Q: What does DFT-r2SCAN give for AlFe6Ti (space group P4/mmm, No. 123)?
A: The Ti atomic magnetic moment μ(Ti) is -0.93 μ_B and the Al atomic magnetic moment μ(Al) is -0.16 μ_B.

Q: What does DFT-r2SCAN give for IrNa3O8Sc3 (space group R-3m, No. 166)?
A: The Ir atomic magnetic moment μ(Ir) is 0.49 μ_B.

Task: estimate the r2SCAN+U result for SrMnCr2O8 (space group P-3m1).
Answer: Mn atomic magnetic moment μ(Mn) 4.09 μ_B and Cr atomic magnetic moment μ(Cr) 0.15 μ_B

Q: What does r2SCAN+rVV10 give for Cl6EuFr2Rb (space group R-3m, No. 166)?
A: The Eu atomic magnetic moment μ(Eu) is 6.10 μ_B and the Cl atomic magnetic moment μ(Cl) is -0.03 μ_B.

Q: What does DFT-r2SCAN give for Al4Ni15Rh (space group P4/mmm, No. 123)?
A: The Rh atomic magnetic moment μ(Rh) is 0.91 μ_B.

Q: What does DFT-r2SCAN give for Cu2NiSc8 (space group C2/m, No. 12)?
A: The Ni atomic magnetic moment μ(Ni) is 0.49 μ_B.

Task: estimate the DFT-r2SCAN result for Au2IRb5 (space group I4/mcm, No. 140).
Answer: I atomic magnetic moment μ(I) 0.03 μ_B

Q: What does DFT-r2SCAN give for CaCuF8Hg2 (space group P-1, No. 2)?
A: The Cu atomic magnetic moment μ(Cu) is 0.76 μ_B.

Task: estimate the DFT-r2SCAN result for MgZr5Co6 (space group Immm).
Answer: Mg atomic magnetic moment μ(Mg) -0.06 μ_B

Task: estimate the DFT-r2SCAN result for Rh5PdPt6 (space group Immm).
Answer: Pd atomic magnetic moment μ(Pd) 0.26 μ_B

Q: What does DFT-r2SCAN give for FeNi2Pt6 (space group P4_2/mnm, No. 136)?
A: The Fe atomic magnetic moment μ(Fe) is 3.47 μ_B and the Ni atomic magnetic moment μ(Ni) is 0.99 μ_B.

Task: estimate the DFT-r2SCAN result for Cs4F12KZn3 (space group Im-3m, No. 229).
Answer: Zn atomic magnetic moment μ(Zn) 0.11 μ_B

Task: estimate the r2SCAN+rVV10 result for CoGa2Se4 (space group P-3m1).
Answer: Co atomic magnetic moment μ(Co) 1.13 μ_B

Task: estimate the r2SCAN+U result for BaCaF6Ni (space group P-31c, No. 163).
Answer: Ni atomic magnetic moment μ(Ni) 1.76 μ_B

Task: estimate the DFT-r2SCAN result for NiPTi (space group P-62m, No. 189).
Answer: Ti atomic magnetic moment μ(Ti) 0.27 μ_B and Ni atomic magnetic moment μ(Ni) 0.09 μ_B

Q: What does DFT-r2SCAN give for Ba3InSi (space group C2/m)?
A: The In atomic magnetic moment μ(In) is 0.12 μ_B.